Calculated properties

AlNi₃Y₂Ge₄ (space group P4̄m2) / DFT (r2SCAN) / interband ε_2 at 0.5 eV: 56 / interband ε_2 at 0.75 eV: 28 / interband ε_2 at 1 eV: 21 / interband ε_2 at 1.25 eV: 14 / interband ε_2 at 1.5 eV: 16 / interband ε_2 at 2 eV: 17
PuTl₄Cl₇ (space group C2/m) / r2SCAN+rVV10 shifted to the HSE06 gap / refractive index in the long-wavelength limit: 1.86 / high-frequency dielectric constant ε_∞: 3.48 / n at 589 nm: 1.90 / birefringence in the long-wavelength limit: 0.051 / refractive-index anisotropy at 589 nm: 0.056 / Abbe number (ν_d): 39
AlMnTi (space group Amm2) / r2SCAN + SOC / spin-only magnetisation: 0.16 T
GaAs/Al0.5Ga0.5As0.4375P0.5625 on GaAs(001) / HSE06 + SOC / CBO (Al₀.₅Ga₀.₅As₀.₄₃₇₅P₀.₅₆₂₅ − GaAs): 0.0869 eV / VBO (GaAs − Al₀.₅Ga₀.₅As₀.₄₃₇₅P₀.₅₆₂₅): 0.458 eV / calculated energy gap of GaAs: 1.30 eV / calculated energy gap of Al₀.₅Ga₀.₅As₀.₄₃₇₅P₀.₅₆₂₅: 1.85 eV
CuSbTeO₆ (space group P3̄1c) / r2SCAN+U / average Bader charge of Cu: 0.86 e / average Bader charge of Sb: 3.01 e / average Bader charge of Te: 3.34 e / average Bader charge of O: -1.20 e
a-As₀.₄Te₀.₃₃Se₀.₂₇ / r2SCAN+rVV10 (remark: a learned potential made the glass) / harmonic specific heat at 100 K: 0.200 J/(g K) / harmonic specific heat at 150 K: 0.231 J/(g K) / harmonic specific heat at 200 K: 0.245 J/(g K) / harmonic specific heat at 250 K: 0.252 J/(g K) / harmonic specific heat at 300 K: 0.257 J/(g K) / harmonic specific heat at 400 K: 0.261 J/(g K)
chinleite-(Nd) (NaNd(SO₄)₂·H₂O) / r2SCAN shifted to the HSE06 gap / real part of the refractive index at 589 nm with the electric field perpendicular to c: 1.60 / refractive index n in the crystallographic c direction at λ = 589 nm: 1.64; vs experiment: refractive index = 1.578 (at 589 nm, middle principal value)
NiSi (space group Pmmn) / SCAN+rVV10 / density of states within about 0.2 eV of the Fermi energy: 0.252 states/eV per atom / average Fermi velocity: 6.230 10⁵ m/s
PrCa₂Si₄ (space group Immm) / DFT (r2SCAN) / cell volume per atom: 22.3 Å³/atom
ZnNi₂La₂ (space group Immm) / DFT (r2SCAN) / L* (CIELAB colour): 80 / a*: 0.00 / CIE b*: -1 / CIELAB chroma C*: 1
BiSc₃SeS (space group Pmmm), SL with (m, n) = (1, 1) / DFT (r2SCAN) / density of states within about 0.4 eV of the Fermi energy: 0.536 states/eV per atom
CaBi2O4 (space group Fdd2) / DFT (r2SCAN) / magnitude of the Bi quadrupole coupling constant: 204 MHz / maximum bismuth nuclear quadrupole resonance (NQR) frequency: 32.8 MHz
Al₂GaIn₂P₅ (space group I4̄m2), shear strain of +0.75% between the [110] and [001] directions / DFT (r2SCAN) / lowest optical phonon frequency at Γ (imaginary shown as negative): 61.69 cm^-1 / average high-frequency dielectric constant: 8.588 / n_avg (long-wavelength limit, mean over directions): 2.930
HfMgK₂S₄ (space group P2/m) / DFT (r2SCAN) / energy above the convex hull: 0.0 meV per atom / cohesive energy (E_coh): 4.41 eV per atom / density: 3.71 g/cc / formation energy per atom including spin-orbit coupling: -1.712 eV per atom
SrZn11Ga (space group C2/m) / DFT (r2SCAN) / energy width ΔE of the hyperbolic window: 0.00 eV / mean imaginary part of the interband dielectric function from 800 to 2500 nm: 70
Au₂Pd₃Ca (space group P6/mmm) / DFT (r2SCAN) (remark: metallic, and in good metals electrons carry most of the heat) / B/G ratio: 2.62 / v_l: 4.07 km/s / speed of sound (transverse waves): 2.05 km/s / average acoustic velocity: 2.30 km/s / characteristic Debye temperature Θ: 257 K / minimum lattice contribution to the thermal conductivity: 0.64 W/m-K
α-ZnP₂ (space group P4₃2₁2) / DFT (r2SCAN) / maximum longitudinal piezoelectric stress coefficient: 0.00 C/m2 / maximum d_33 over all directions: 0.0 pC/N / largest piezoelectric shear constant d: 0.2 pC/N / absolute value of the hydrostatic piezoelectric modulus d_h: 0.0 pC/N / maximum longitudinal piezoelectric voltage coefficient: 0.0 mV m/N / maximum k_t²: 0.0 %
spinel Fe₂MnO₄ (space group Fd3̄m), O 1s XPS peak / r2SCAN+U / core-electron binding energy (CEBE) measured from the VB top: 529.11 eV
VMnGa5 (space group Cmmm) / DFT (r2SCAN) / calculated energy band gap: 0.00 eV
Pt2AgGa2 (space group P4/mbm) / DFT (r2SCAN) / first-neighbor distance r(Pt–Ga): 2.56 angstrom / Ag–Ag nearest-neighbor distance: 2.82 angstrom
Cu₂NaKBr₄ (space group I222) / DFT (PBEsol) (remark: without LO-TO splitting) / maximum zone-center phonon frequency (no LO-TO splitting): 304 cm^-1
C3H9Br2N (space group P21/c) / r2SCAN+rVV10 / energy above the convex hull: 92 meV per atom / cohesive energy (E_coh): 3.73 eV per atom / density: 2.21 g/cc
PuCd₂MgO₆ (space group R3) / DFT (r2SCAN) / ΔE_f: -2.15 eV per atom
Mo₂CrTlO₈ (space group P3̄m1) / r2SCAN+U / magnetic moment per atom: 0.00 μ_B/atom
DyRbO₂ (space group R3̄m) / r2SCAN shifted to the HSE06 gap / refractive index in the long-wavelength limit: 1.83 / high-frequency dielectric constant ε_∞: 3.35 / n at 589 nm: 1.86 / birefringence in the long-wavelength limit: 0.062 / refractive-index anisotropy at 589 nm: 0.066 / Abbe number (ν_d): 42
Hf2Si on Si(001) / r2SCAN with HSE06 band edges / electron barrier height: 0.323 eV / hole barrier height: 0.796 eV
kyawthuite (BiSbO₄), O interstitial, under the most favorable growth conditions for the defect / r2SCAN with HSE06 band edges / formation energy (charge -2, Fermi level at VBM): 8.91 eV
Zn₉Mg₂Sc (space group R3̄m) / DFT (r2SCAN) / principal component of the electric field gradient at the scandium site: 1.05 ×10²¹ V/m² / quadrupole asymmetry parameter for scandium: 0.00 / magnitude of the Sc quadrupole coupling constant: 5.57 MHz / maximum scandium nuclear quadrupole resonance (NQR) frequency: 1.19 MHz / principal component of the electric field gradient at the magnesium site: 0.04 ×10²¹ V/m²
Ga₆Ca₅O₁₄ (space group Cmc2₁) / DFT (r2SCAN) / Kurtz–Perry effective second-harmonic generation coefficient d_KP: 0.05 pm/V / largest second-harmonic generation d coefficient for all-parallel polarisations: 0.07 pm/V / Miller's ratio: 0.005 pm/V
CuDy₃GeS₇ (space group P6₃) / DFT (r2SCAN) / high-frequency dielectric constant ε_∞: 7.13 / phonon contribution to the static permittivity: 8.00 / refraction index: 2.67 / linear birefringence: 0.040 / normal-incidence reflectivity from ε_∞: 0.207 / α_e: 39.1 Å³ per formula unit
CdCu₂I₂Br₂ (space group P2) / r2SCAN+rVV10 shifted to the HSE06 gap / calculated absorption threshold measured from the band-gap energy: 0.06 eV / direct absorption onset at α = 10 μm⁻¹: 3.58 eV / direct-transition absorption coefficient α(589 nm): 0.00 per μm / limiting efficiency of a 0.5-micrometre-thick solar cell based on the direct absorption spectrum: 13.9 %
WBaN₃ (010) (space group C2/m), slab thickness = 7.7 Å / TASK / surface electron affinity: 1.02 eV